Computed values

formula, symmetry, case, method, remark, result
Sr2ZnGeN, P21/m, -, r2SCAN, -, mean Bader charge (Sr) 1.41 e; mean Bader charge (Zn) 0.15 e; mean Bader charge (Ge) -1.19 e; mean Bader charge (N) -1.79 e
Na3Ca3AlP4, P63mc, -, r2SCAN, -, rms displacement along one axis at 0 K (Na) 0.074 Å; rms displacement along one axis at 0 K (Ca) 0.055 Å; rms displacement along one axis at 0 K (Al) 0.051 Å; rms displacement along one axis at 0 K (P) 0.054 Å
Co2As, Amm2, "(131) surface, ending in 2 As over Co", r2SCAN, -, work function 4.65 eV
CuAlSeTe, Cc, "P substituting for Te, 1 in 10", r2SCAN, -, substitution energy 0.55 eV
SnO₂Se₂Cl₈, "C2/c, #15", -, r2SCAN+rVV10, -, isochoric specific heat at 298 K 0.485 J/(g K)
In₄Sn₃O₁₂, "P1, #1", -, r2SCAN, -, strongest Raman line 299 cm-1; strongest Raman line percent of area 8; strongest Raman line efficiency 19 ×10⁻⁹ per cm per sr; total Raman efficiency 230 ×10⁻⁹ per cm per sr; mean electronic permittivity 4.41
rock-salt TaC, Fm-3m, dilute Zr solute on Ta's site, r2SCAN, with a chemical potential of -1.38 eV for the replaced atom, heat of solution from its element -2.16 eV
Y₃Pd₄P₄, "Immm, #71", -, r2SCAN, -, wavelength (dip in reflectance) 720 nm; reflectance (dip in reflectance) 38 %